{"formula": "K2Te2Zn", "sg": "Ibam, No. 72", "case": "conduction electrons", "xc": "HSE06+SOC", "highest power factor normalised by the relaxation time at 300 K [×10¹⁰ W/(m K² s)]": 7.4, "highest power factor normalised by the relaxation time at 600 K [×10¹⁰ W/(m K² s)]": 21, "highest power factor normalised by the relaxation time at 900 K [×10¹⁰ W/(m K² s)]": 33}
{"formula": "CuGa3As2Te2", "sg": "P-4m2", "case": "holes", "xc": "r²SCAN+SOC", "remark": "The undoped crystal's own electrons and holes change the coefficient by 10 μV/K or more up to 10¹⁹ per cm³ at 600 K and up to 10¹⁹ at 900 K, and the second set's often at heavier doping and lower temperature too. Those values, of which some even have their sign reversed, hang on the gap, and on giving electrons and holes the same relaxation time. r2SCAN usually makes a gap too narrow. HSE06 gives these bands a gap of 0.80 eV", "highest power factor normalised by the relaxation time at 300 K [×10¹⁰ W/(m K² s)]": 11, "highest power factor normalised by the relaxation time at 600 K [×10¹⁰ W/(m K² s)]": 33, "highest power factor normalised by the relaxation time at 900 K [×10¹⁰ W/(m K² s)]": 53}
{"formula": "CaGeMg", "sg": "P-62m, No. 189", "case": "conduction electrons", "xc": "r²SCAN+SOC", "remark": "The undoped crystal's own electrons and holes change the coefficient by 10 μV/K or more up to 10¹⁸ per cm³ at 300 K, up to 10¹⁹ at 600 K and up to 10¹⁹ at 900 K, and the second set's often at heavier doping and lower temperature too. Those values hang on the gap, and on giving electrons and holes the same relaxation time. r2SCAN usually makes a gap too narrow. HSE06 gives these bands a gap of 0.24 eV", "highest power factor normalised by the relaxation time at 300 K [×10¹⁰ W/(m K² s)]": 27, "highest power factor normalised by the relaxation time at 600 K [×10¹⁰ W/(m K² s)]": 60, "highest power factor normalised by the relaxation time at 900 K [×10¹⁰ W/(m K² s)]": 84}
{"formula": "monoclinic GeP", "case": "conduction electrons", "xc": "HSE06+SOC", "highest power factor normalised by the relaxation time at 300 K [×10¹⁰ W/(m K² s)]": 17, "highest power factor normalised by the relaxation time at 600 K [×10¹⁰ W/(m K² s)]": 56, "highest power factor normalised by the relaxation time at 900 K [×10¹⁰ W/(m K² s)]": 100}
{"formula": "Au2B2S3Se", "sg": "C2, No. 5", "case": "conduction electrons", "xc": "r²SCAN+SOC", "highest power factor normalised by the relaxation time at 300 K [×10¹⁰ W/(m K² s)]": 13, "highest power factor normalised by the relaxation time at 600 K [×10¹⁰ W/(m K² s)]": 41, "highest power factor normalised by the relaxation time at 900 K [×10¹⁰ W/(m K² s)]": 67}
{"formula": "tetragonal perovskite O3SrZr", "case": "conduction electrons", "xc": "r²SCAN+SOC", "highest power factor normalised by the relaxation time at 300 K [×10¹⁰ W/(m K² s)]": 12, "highest power factor normalised by the relaxation time at 600 K [×10¹⁰ W/(m K² s)]": 39, "highest power factor normalised by the relaxation time at 900 K [×10¹⁰ W/(m K² s)]": 71}
{"formula": "F6GeMg", "sg": "R-3, No. 148", "case": "p-type conduction", "xc": "HSE06+SOC", "remark": "The holes are so heavy that they may hop rather than move in bands, which the calculation assumes", "highest power factor normalised by the relaxation time at 300 K [×10¹⁰ W/(m K² s)]": 17, "highest power factor normalised by the relaxation time at 600 K [×10¹⁰ W/(m K² s)]": 17, "highest power factor normalised by the relaxation time at 900 K [×10¹⁰ W/(m K² s)]": 16}
{"formula": "Cu2MgGeSe4", "sg": "I-42m", "case": "holes", "xc": "HSE06+SOC", "peak τ-scaled power factor σS²/τ at 300 K under the constraint abs(S) ≥ 100 μV K⁻¹ [×10¹⁰ W/(m K² s)]": 8.3}
{"formula": "CsH3Mg", "sg": "R-3m, No. 166", "case": "conduction electrons", "xc": "HSE06+SOC", "highest power factor normalised by the relaxation time at 300 K [×10¹⁰ W/(m K² s)]": 2.5, "highest power factor normalised by the relaxation time at 600 K [×10¹⁰ W/(m K² s)]": 7.0, "highest power factor normalised by the relaxation time at 900 K [×10¹⁰ W/(m K² s)]": 12}
{"formula": "alpha-Na2S2", "sg": "P-62m", "case": "electrons", "xc": "r²SCAN+SOC", "remark": "The undoped crystal's own electrons and holes change the coefficient by 10 μV/K or more up to 10¹⁸ per cm³ at 900 K, and the second set's often at heavier doping and lower temperature too. Those values hang on the gap, and on giving electrons and holes the same relaxation time. r2SCAN usually makes a gap too narrow. HSE06 gives these bands a gap of 1.89 eV", "highest power factor normalised by the relaxation time at 300 K [×10¹⁰ W/(m K² s)]": 36, "highest power factor normalised by the relaxation time at 600 K [×10¹⁰ W/(m K² s)]": 91, "highest power factor normalised by the relaxation time at 900 K [×10¹⁰ W/(m K² s)]": 140}
{"formula": "TlCuZrS3", "sg": "Cmcm", "case": "holes", "xc": "r²SCAN+SOC", "remark": "The undoped crystal's own electrons and holes change the coefficient by 10 μV/K or more up to 10¹⁹ per cm³ at 900 K, and the second set's often at heavier doping and lower temperature too. Those values hang on the gap, and on giving electrons and holes the same relaxation time. r2SCAN usually makes a gap too narrow", "highest power factor normalised by the relaxation time at 300 K [×10¹⁰ W/(m K² s)]": 8.4, "highest power factor normalised by the relaxation time at 600 K [×10¹⁰ W/(m K² s)]": 16, "highest power factor normalised by the relaxation time at 900 K [×10¹⁰ W/(m K² s)]": 27}
{"formula": "OSZn2", "sg": "I-42d, No. 122", "case": "conduction electrons", "xc": "HSE06+SOC", "highest power factor normalised by the relaxation time at 300 K [×10¹⁰ W/(m K² s)]": 1.9, "highest power factor normalised by the relaxation time at 600 K [×10¹⁰ W/(m K² s)]": 5.1, "highest power factor normalised by the relaxation time at 900 K [×10¹⁰ W/(m K² s)]": 9.2}
{"formula": "GeSb2Te4", "sg": "Pbam, No. 55", "case": "conduction electrons", "xc": "r²SCAN+SOC", "remark": "The undoped crystal's own electrons and holes change the coefficient by 10 μV/K or more up to 10¹⁸ per cm³ at 300 K, up to 10¹⁹ at 600 K and up to 10²⁰ at 900 K, and the second set's often at heavier doping and lower temperature too. Those values hang on the gap, and on giving electrons and holes the same relaxation time. r2SCAN usually makes a gap too narrow. HSE06 gives these bands a gap of 0.38 eV", "peak τ-scaled power factor σS²/τ at 300 K under the constraint abs(S) ≥ 100 μV K⁻¹ [×10¹⁰ W/(m K² s)]": 6.7, "peak τ-scaled power factor σS²/τ at 600 K under the constraint abs(S) ≥ 100 μV K⁻¹ [×10¹⁰ W/(m K² s)]": 24}
{"formula": "CaCuSb", "sg": "P6_3/mmc, No. 194", "case": "p-type conduction", "xc": "HSE06+SOC", "highest power factor normalised by the relaxation time at 300 K [×10¹⁰ W/(m K² s)]": 2.1, "highest power factor normalised by the relaxation time at 600 K [×10¹⁰ W/(m K² s)]": 7.8, "highest power factor normalised by the relaxation time at 900 K [×10¹⁰ W/(m K² s)]": 16}
{"formula": "Ca3Ga2P4", "sg": "C2/c", "case": "holes", "xc": "r²SCAN+SOC", "peak τ-scaled power factor σS²/τ at 900 K under the constraint abs(S) ≥ 100 μV K⁻¹ [×10¹⁰ W/(m K² s)]": 13}
{"formula": "wurtzite-stannite Cu2CdGeS4", "sg": "Pmn21", "case": "electrons", "xc": "r²SCAN+SOC", "remark": "The undoped crystal's own electrons and holes change the coefficient by 10 μV/K or more up to 10¹⁸ per cm³ at 900 K, and the second set's often at heavier doping and lower temperature too. Those values hang on the gap, and on giving electrons and holes the same relaxation time. r2SCAN usually makes a gap too narrow. HSE06 gives these bands a gap of 1.67 eV", "highest power factor normalised by the relaxation time at 300 K [×10¹⁰ W/(m K² s)]": 1.5, "highest power factor normalised by the relaxation time at 600 K [×10¹⁰ W/(m K² s)]": 4.1, "highest power factor normalised by the relaxation time at 900 K [×10¹⁰ W/(m K² s)]": 9.6}